formula & space group & case & functional & remark & result \\
\hline
MgCoNi & Amm2 & - & r2SCAN+rVV10 & - & crystal density 6.09 g/cm^3; energy relative to competing phases 33 meV per atom; cohesive energy 3.96 eV per atom; DOS at the Fermi level 0.62 per eV per atom \\
CaAg2Ge2 & I4/mmm & +1% axial strain in the [110] direction & PET-MAD-S 1.6 (machine-learned potential) & - & strain energy 0.379 meV per atom; stress along the uniaxial loading direction (positive for tension) 0.587 GPa \\
InAlGa2As2Sb2 & Pm & - & r²SCAN & - & atomic volume 27.2 Å³/atom \\
strontium cyanate (SrC2O2N2) & R3c & V_N center, on the 18b lattice site at 0.04, 0.13, 0.38 & r2SCAN with HSE06 band edges & - & ZPL (h⁺ capture at q = 0) 2.93 eV; Franck–Condon relaxation energy on hole trapping by the 0 charge state 1.07 eV; average vibrational quantum for hole capture by a center of charge 0 130 meV; crossing-point barrier for nonradiative multiphonon hole capture by the center in charge state 0 0.81 eV; vertical emission energy for radiative hole capture by the 0 state 1.86 eV; emission FWHM at 300 K for hole capture in charge state 0 0.88 eV \\
CeHfO4 & P2/c & - & HSE & - & calculated smallest valence-to-conduction band separation at the same k-point 3.60 eV; calculated E_gap with SO coupling 3.44 eV; crystal density 8.39 g/cm^3; energy relative to competing phases 50 meV per atom \\
YRh4Si2 & Pnma & - & GGA-PBEsol & - & phonon energy ħω below which 50% of the resistivity ρ(77 K) arises 13 meV \\
Hg2Cd6S7Se & P3m1 & - & HSE & - & atomic volume 26.1 Å³/atom \\
TaVAl & Imma & - & r²SCAN & - & occupation n_5d per Ta atom 4.0; E_F-referenced center of mass of the occupied Ta 5d partial DOS -1.76 eV; occupation n_3d per V atom 4.0; E_F-referenced center of mass of the occupied V 3d partial DOS -1.45 eV; occupation n_3p per Al atom 2.5; E_F-referenced center of mass of the occupied Al 3p partial DOS -3.11 eV \\
Sr6ScAl(BO3)6 & R-3 & Li_Sr center & r2SCAN with HSE06 band edges & further charges may be stable & zero-phonon energy for electron capture at a centre of charge 0 5.28 eV; relaxation energy for electron capture in charge state 0 1.29 eV; average phonon energy for electron capture in charge state 0 81 meV; HR factor S, lower limit (e⁻ capture, charge state 0) 15.8; classical electron capture barrier for charge state 0 3.10 eV; emission peak energy for radiative electron capture in charge state 0 3.99 eV \\
La7Ni8AuO16(O2)8 & P1 & - & r2SCAN+U & - & maximum magnetic moment on an individual atom 0.97 Bohr magnetons; saturation magnetisation μ_0M_s 0.00 T; energy of the lowest non-ferromagnetic order relative to the ferromagnetic state -5 meV per magnetic atom \\
Rb3WCl7 & P4/mbm & - & r2SCAN+U+rVV10 & - & distance to the convex hull 45 meV per atom; crystal density 3.49 g/cm^3 \\
Sc2ZnSe & Cmcm & - & r²SCAN & - & plasma frequency 3.21 eV; root-mean-square Fermi velocity 3.47 ×10⁵ m/s; λ × ρ_0 18.4 ×10⁻¹⁶ Ω m²; minimum unscreened plasma frequency 2.80 eV; max. plasma freq. 3.42 eV; product of resistivity and electron mean free path along the most favourable axis 16.2 ×10⁻¹⁶ Ω m² \\